DFT results

Calculations on monoclinic Zn2Ru2La2C in No. 12 with DFT (r2SCAN) yield an imaginary part of the interband dielectric function at 3 eV of 16 and an imaginary part of the interband dielectric function at 5 eV of 6.6.